When Cs2YLuS4 in P-3m1 is calculated with r2SCAN+D3(BJ)-ATM, the unit cell volume is 224.4 Å³, the number of formula units Z is 1 and the volume per atom is 28.05 Å³. When Cs2LaAcO4 in P-3m1 is calculated with HSE, the unit cell volume is 175.2 Å³ and the number of atoms in the cell is 8. We ran MACE-MPA-0 (machine-learned potential) on GeO2 in I4_1/amd and found that its unit cell volume (12 atoms) is 130.1 Å³. We ran GGA-PBEsol on Cd3S2Se in P6_3mc and found that its unit cell volume is 308.5 Å³ and its number of formula units Z is 2. When Mg2SiGeO6 in C2/m is calculated with GGA-PBEsol, the unit cell volume is 173.5 Å³ and the number of formula units Z is 2. When rock-salt PbSe in Fm-3m is calculated with r²SCAN, the unit cell volume is 235.8 Å³ and the number of atoms in the cell is 8. We ran r2SCAN+rVV10 on LaTeF in P4/nmm and found that its unit cell volume is 140.0 Å³ and its number of formula units Z is 2. When Zn8SeS7 in P3m1 is calculated with r2SCAN+rVV10, the unit cell volume is 315.8 Å³, the number of formula units Z is 1 and the volume per atom is 19.74 Å³. We ran r2SCAN+rVV10 on C in R-3m and found that its unit cell volume (hexagonal axes) is 107.0 Å³ and its number of atoms in the cell is 12. We ran MACE-MPA-0 (machine-learned potential) on TiTaNbC3 in Imm2 and found that its unit cell volume is 130.9 Å³, its number of atoms in the cell is 12 and its volume per atom is 10.91 Å³. We ran GGA-PBE on KAlMo2O8 in P-3m1 and found that its unit cell volume (Z = 1) is 199.2 Å³. When Nd2MgNiO6 in P2_1/c is calculated with r²SCAN, the unit cell volume is 223.2 Å³ and the number of atoms in the cell is 20.